Formula  Space group  Theory  Result
YNiRu2Ga4  R-3m  r2SCAN  intraband plasma frequency 3.96 eV; rms Fermi velocity ⟨v_F²⟩^(1/2) 4.12 ×10⁵ m/s; ρλ 14.5 ×10⁻¹⁶ Ω m²; minimum plasma frequency 2.52 eV; Drude plasma energy (maximum over directions) 4.51 eV; ρλ along the most favorable axis 11.9 ×10⁻¹⁶ Ω m²
YCuGe3  P2/m  r2SCAN  intraband plasma frequency 3.18 eV; rms Fermi velocity ⟨v_F²⟩^(1/2) 6.25 ×10⁵ m/s; ρλ 32.6 ×10⁻¹⁶ Ω m²; minimum plasma frequency 2.07 eV; Drude plasma energy (maximum over directions) 3.71 eV; ρλ along the most favorable axis 26.2 ×10⁻¹⁶ Ω m²
BaMg2Ir  Cmcm  r2SCAN  intraband plasma frequency 3.68 eV; rms Fermi velocity ⟨v_F²⟩^(1/2) 4.93 ×10⁵ m/s; ρλ 19.3 ×10⁻¹⁶ Ω m²; minimum plasma frequency 3.21 eV; Drude plasma energy (maximum over directions) 4.18 eV; ρλ along the most favorable axis 16.8 ×10⁻¹⁶ Ω m²
Ta3FeB7  Cmcm  r2SCAN  intraband plasma frequency 3.60 eV; rms Fermi velocity ⟨v_F²⟩^(1/2) 4.49 ×10⁵ m/s; ρλ 18.9 ×10⁻¹⁶ Ω m²; minimum plasma frequency 3.23 eV; Drude plasma energy (maximum over directions) 4.13 eV; ρλ along the most favorable axis 15.6 ×10⁻¹⁶ Ω m²
HfPt12In3  P4/mmm  r2SCAN  intraband plasma frequency 3.48 eV; rms Fermi velocity ⟨v_F²⟩^(1/2) 3.36 ×10⁵ m/s; ρλ 15.0 ×10⁻¹⁶ Ω m²; minimum plasma frequency 3.02 eV; Drude plasma energy (maximum over directions) 3.69 eV; ρλ along the most favorable axis 13.2 ×10⁻¹⁶ Ω m²
Sr2Pd5Zn5  Pmmm  r2SCAN  intraband plasma frequency 4.55 eV; rms Fermi velocity ⟨v_F²⟩^(1/2) 6.80 ×10⁵ m/s; ρλ 17.4 ×10⁻¹⁶ Ω m²; minimum plasma frequency 3.51 eV; Drude plasma energy (maximum over directions) 6.01 eV; ρλ along the most favorable axis 11.0 ×10⁻¹⁶ Ω m²
HfZr2Ni3PdAs4  Pm  r2SCAN  intraband plasma frequency 1.10 eV; rms Fermi velocity ⟨v_F²⟩^(1/2) 2.28 ×10⁵ m/s; ρλ 98.9 ×10⁻¹⁶ Ω m²; minimum plasma frequency 0.74 eV; Drude plasma energy (maximum over directions) 1.30 eV; ρλ along the most favorable axis 69.1 ×10⁻¹⁶ Ω m²
MnNi5  P4/mmm  r2SCAN  intraband plasma frequency 2.82 eV; rms Fermi velocity ⟨v_F²⟩^(1/2) 1.84 ×10⁵ m/s; ρλ 13.4 ×10⁻¹⁶ Ω m²; minimum plasma frequency 1.77 eV; Drude plasma energy (maximum over directions) 3.22 eV; ρλ along the most favorable axis 10.2 ×10⁻¹⁶ Ω m²
NiGa3  Cmcm  r2SCAN  intraband plasma frequency 5.92 eV; rms Fermi velocity ⟨v_F²⟩^(1/2) 8.97 ×10⁵ m/s; ρλ 13.1 ×10⁻¹⁶ Ω m²; minimum plasma frequency 5.41 eV; Drude plasma energy (maximum over directions) 6.56 eV; ρλ along the most favorable axis 10.6 ×10⁻¹⁶ Ω m²
CaMgPt2Al2  P-3m1  r2SCAN  intraband plasma frequency 5.80 eV; rms Fermi velocity ⟨v_F²⟩^(1/2) 7.84 ×10⁵ m/s; ρλ 12.2 ×10⁻¹⁶ Ω m²; minimum plasma frequency 4.23 eV; Drude plasma energy (maximum over directions) 6.44 eV; ρλ along the most favorable axis 10.4 ×10⁻¹⁶ Ω m²
ordered Zr0.5Ti0.5Se2  P2/m  r2SCAN+rVV10  intraband plasma frequency 0.23 eV; rms Fermi velocity ⟨v_F²⟩^(1/2) 1.98 ×10⁵ m/s; minimum plasma frequency 0.14 eV; Drude plasma energy (maximum over directions) 0.27 eV
Sc2MnNiGa4  Amm2  r2SCAN  intraband plasma frequency 2.70 eV; rms Fermi velocity ⟨v_F²⟩^(1/2) 3.86 ×10⁵ m/s; ρλ 28.5 ×10⁻¹⁶ Ω m²; minimum plasma frequency 1.47 eV; Drude plasma energy (maximum over directions) 3.14 eV; ρλ along the most favorable axis 21.4 ×10⁻¹⁶ Ω m²
CoNi2  C2/m  r2SCAN  intraband plasma frequency 6.56 eV; rms Fermi velocity ⟨v_F²⟩^(1/2) 4.25 ×10⁵ m/s; ρλ 6.76 ×10⁻¹⁶ Ω m²; minimum plasma frequency 5.99 eV; Drude plasma energy (maximum over directions) 7.28 eV; ρλ along the most favorable axis 5.03 ×10⁻¹⁶ Ω m²
ZrTi2Se4  C2/m  r2SCAN  intraband plasma frequency 1.77 eV; rms Fermi velocity ⟨v_F²⟩^(1/2) 2.63 ×10⁵ m/s; ρλ 43.1 ×10⁻¹⁶ Ω m²; minimum plasma frequency 0.98 eV; Drude plasma energy (maximum over directions) 2.44 eV; ρλ along the most favorable axis 23.4 ×10⁻¹⁶ Ω m²
CaRh2In  Fm-3m  r2SCAN  intraband plasma frequency 5.03 eV; rms Fermi velocity ⟨v_F²⟩^(1/2) 6.03 ×10⁵ m/s; ρλ 12.0 ×10⁻¹⁶ Ω m²
MgMnPt4Al2  R-3m  r2SCAN  intraband plasma frequency 6.64 eV; rms Fermi velocity ⟨v_F²⟩^(1/2) 8.01 ×10⁵ m/s; ρλ 9.22 ×10⁻¹⁶ Ω m²; minimum plasma frequency 6.33 eV; Drude plasma energy (maximum over directions) 6.79 eV; ρλ along the most favorable axis 8.89 ×10⁻¹⁶ Ω m²
SbTe2  Cmce  r2SCAN+rVV10  intraband plasma frequency 5.07 eV; rms Fermi velocity ⟨v_F²⟩^(1/2) 7.96 ×10⁵ m/s; ρλ 16.1 ×10⁻¹⁶ Ω m²; minimum plasma frequency 2.81 eV; Drude plasma energy (maximum over directions) 6.02 eV; ρλ along the most favorable axis 12.3 ×10⁻¹⁶ Ω m²
Sm5Ru19P12  P-62m  r2SCAN  intraband plasma frequency 2.00 eV; rms Fermi velocity ⟨v_F²⟩^(1/2) 2.34 ×10⁵ m/s; ρλ 30.5 ×10⁻¹⁶ Ω m²; minimum plasma frequency 1.24 eV; Drude plasma energy (maximum over directions) 2.99 eV; ρλ along the most favorable axis 14.0 ×10⁻¹⁶ Ω m²
CaZn5  Cmcm  r2SCAN  intraband plasma frequency 4.69 eV; rms Fermi velocity ⟨v_F²⟩^(1/2) 6.56 ×10⁵ m/s; ρλ 15.9 ×10⁻¹⁶ Ω m²; minimum plasma frequency 4.29 eV; Drude plasma energy (maximum over directions) 4.91 eV; ρλ along the most favorable axis 14.9 ×10⁻¹⁶ Ω m²
Y2Cu2B2CN  P4mm  r2SCAN  intraband plasma frequency 3.76 eV; rms Fermi velocity ⟨v_F²⟩^(1/2) 5.52 ×10⁵ m/s; ρλ 20.6 ×10⁻¹⁶ Ω m²; minimum plasma frequency 2.75 eV; Drude plasma energy (maximum over directions) 4.17 eV; ρλ along the most favorable axis 17.2 ×10⁻¹⁶ Ω m²
L21 Rh2MnAl  -  r2SCAN  intraband plasma frequency 4.15 eV; rms Fermi velocity ⟨v_F²⟩^(1/2) 4.40 ×10⁵ m/s; ρλ 13.5 ×10⁻¹⁶ Ω m²
YBi  P63/mmc  r2SCAN+rVV10  intraband plasma frequency 1.83 eV; rms Fermi velocity ⟨v_F²⟩^(1/2) 5.51 ×10⁵ m/s; ρλ 86.6 ×10⁻¹⁶ Ω m²; minimum plasma frequency 1.52 eV; Drude plasma energy (maximum over directions) 1.97 eV; ρλ along the most favorable axis 76.1 ×10⁻¹⁶ Ω m²
Ag2(PF6)F2  P-3m1  r2SCAN  intraband plasma frequency 1.82 eV; rms Fermi velocity ⟨v_F²⟩^(1/2) 4.73 ×10⁵ m/s; ρλ 70.3 ×10⁻¹⁶ Ω m²; minimum plasma frequency 0.14 eV; Drude plasma energy (maximum over directions) 3.14 eV; ρλ along the most favorable axis 23.5 ×10⁻¹⁶ Ω m²
Sr2AuGa3  Pmm2  r2SCAN  intraband plasma frequency 3.48 eV; rms Fermi velocity ⟨v_F²⟩^(1/2) 6.47 ×10⁵ m/s; ρλ 29.2 ×10⁻¹⁶ Ω m²; minimum plasma frequency 2.15 eV; Drude plasma energy (maximum over directions) 3.99 eV; ρλ along the most favorable axis 21.3 ×10⁻¹⁶ Ω m²